[GGA-PBEsol] MgAgCl3 (space group P-31m, #162): computed minimum direct energy gap = 3.178 eV
[rev-vdW-DF2] CdPbMg2O4 (space group Pmm2, #25): computed minimum direct energy gap = 1.575 eV
[EV93] MgSiO3 (space group P21/c), +1% biaxial strain in the (100) plane: computed minimum direct energy gap = 5.502 eV; vs experiment: unstrained MgSiO3 (enstatite, Pbca): band gap = 8.8 eV (300 K, normal-incidence specular reflectance)
[GGA-PBEsol] K4ZnSb2 (space group R-3m, #166), biaxially strained by +2% in the (10-10) plane: computed minimum direct energy gap = 0.861 eV
[r2SCAN meta-GGA] spinel ZnGa2O4 (space group Fd-3m), +1.6% uniaxial strain along [001], other dimensions held: computed minimum direct energy gap = 3.243 eV
[SG4] Ba5Hf4O13 (space group I4/mmm, #139), +1% [001] uniaxial strain: computed minimum direct energy gap = 3.769 eV
[B3LYP] delafossite YCuO2 (space group R-3m, #166), biaxially strained by +2.4% in the (0001) plane: computed minimum direct energy gap = 4.651 eV
[r2SCAN meta-GGA] Mg2ZnO3 (space group I4/mmm, #139), -1.6% [001] uniaxial strain: computed minimum direct energy gap = 4.292 eV